| Crystal | Symmetry | Method | Resistivity times mean free path along worst axis [×10⁻¹⁶ Ω m²] |
|---|---|---|---|
| CaLa₂Ga₃ | No. 123 | r2SCAN | 18.6 |
| Ca₄HfTa₃N₈ | No. 166 | r2SCAN | 22.9 |